Simulation summary

When CeI6Na3 [C2, no. 5] is calculated with r2SCAN+U, the energy separation between the spin-up and spin-down valence band maxima is 0.59 eV and the opposite-spin CBM relative to the overall CBM is 0.88 eV.
We ran hybrid DFT (HSE06) on In2Si2O7 [C2/m] (-2% uniaxial strain along [001]) and found that its calculated minimum direct energy gap is 4.799 eV, its E_strain is 2.347 meV per atom and its σ (uniaxial, tension positive) is -3.086 GPa.